Simulation summary

| Crystal | Space group | Case | Theory | Lowest optical phonon at the zone centre (negative if imaginary) [cm⁻¹] | Mean electronic relative permittivity | Long-wavelength refractive index (mean over directions) | Birefringence (extraordinary less ordinary index) |
|---|---|---|---|---|---|---|---|
| rhombohedral thallium(I) hexafluorophosphate (TlPF6) | R-3m | (0001) biaxial strain, ε = -0.8% | PBEsol | -27.14 | 2.288 | 1.513 | 0.033 |